Calculated properties

## LiAg2BiCl6 [R3]
PET-MAD-S 1.6 (machine-learned potential) results
cell volume V (hexagonal axes, 30 atoms): 734.0 Å³

## Sn3C2Si [P3m1]
MACE-MPA-0 (machine-learned potential) results
unit-cell volume: 114.1 Å³
number of atoms in the cell: 6
volume per atom: 19.01 Å³

## LiNi₂Sn₂ [P3̄m1]
r2SCAN results
cell volume (Z = 1): 81.80 Å³
volume per atom: 16.36 Å³

## Ta₂Ga₃ [P4/m]
r2SCAN results
unit cell volume: 160.6 Å³
number of formula units Z: 2

## Mn3ZnO4 [R-3m]
PBEsol results
unit cell volume (hexagonal axes): 245.8 Å³
number of formula units Z: 3

## CsNO3 [P31]
BLYP results
volume of the unit cell (45 atoms): 909.9 Å³

## MgRuAl2 [P4/mmm]
r2SCAN results
cell volume V: 61.40 Å³
number of formula units Z: 1

## BaPtGe [Pnma]
r2SCAN results
volume of the conventional unit cell (Z = 4): 329.0 Å³

## HfTi3 [P63/mmc]
r2SCAN results
cell volume (8 atoms): 148.7 Å³
volume per atom: 18.59 Å³

## YGa₆AlN₈ [P4̄2m]
r2SCAN results
volume of the unit cell: 191.7 Å³
number of atoms in the cell: 16

## LuPa₃N₄ [R3̄m]
r2SCAN results
unit cell volume (hexagonal axes, Z = 3): 351.4 Å³

## zirconium monotelluride [I4₁md]
SOGGA11 results
volume of the unit cell: 194.8 Å³
number of formula units Z: 4

## AuYO2 [R-3m]
SevenNet-l3i5 (machine-learned potential) results
unit cell volume (hexagonal axes, 12 atoms): 204.9 Å³

## Pd₂AgAu₈ [C2/m]
r2SCAN results
unit cell volume: 373.6 Å³
number of atoms in the cell: 22

## BaCaAuSb [F-43m]
SevenNet-l3i5 (machine-learned potential) results
conventional cell volume (16 atoms): 505.6 Å³

## Rb3TaO4 [Pmmn]
r2SCAN results
unit cell volume: 358.1 Å³
number of atoms in the cell: 16

## cuprous nitride [P6₃22]
r2SCAN results
unit cell volume (Z = 2): 86.53 Å³

## Er2ScNi2 [P4/mbm]
r2SCAN results
volume of the unit cell (10 atoms): 198.6 Å³

## Cu2ScInW4O16 [C2]
r2SCAN+D3(BJ) results
unit-cell volume (48 atoms): 545.2 Å³

## Mn₃Cu₃SiAs₂ [P6̄2m]
r2SCAN results
cell volume V: 129.8 Å³
number of formula units Z: 1
volume per atom: 14.42 Å³

## In₂ZnF₄ [I4/mmm]
PET-OMat-S (machine-learned potential) results
conventional cell volume (Z = 2): 245.5 Å³

## Er₂TeO₆ [P4₂/mnm]
HSE06 results
unit cell volume: 238.1 Å³
number of formula units Z: 2

## Mn₄In₃Al₂O₁₄ [P321]
PBE+U results
volume of the unit cell (23 atoms): 272.1 Å³

## Li₅FeSi₂O₈ [C2]
r2SCAN+U results
unit cell volume: 334.1 Å³
number of formula units Z: 2
volume per atom: 10.44 Å³